First-principles data

HSE06 hybrid DFT predicts that At6Li3Lu [C2, monoclinic] has an optical birefringence at a wavelength of 193 nm based on the HSE06 electronic structure of 0.219 and a n(193 nm, HSE06) of 2.40.